DFT results

Formula	Symmetry	Functional	Result
CuInZrSeS2	#63	r²SCAN	absolute value of the nuclear quadrupole coupling constant of indium 54.8 MHz; highest ν_NQR(In) 8.53 MHz; V_zz(Zr) 4.05 ×10²¹ V/m²; EFG asymmetry parameter η at the Zr site 0.02; absolute value of the nuclear quadrupole coupling constant of zirconium 17.2 MHz; highest ν_NQR(Zr) 5.17 MHz
Ce4CNH2	P2/m	r²SCAN	V_zz(C) -0.12 ×10²¹ V/m²; EFG asymmetry parameter η at the C site 0.93; V_zz(N) -0.19 ×10²¹ V/m²; EFG asymmetry parameter η at the N site 0.23; absolute value of the nuclear quadrupole coupling constant of nitrogen 0.095 MHz; highest ν_NQR(N) 0.076 MHz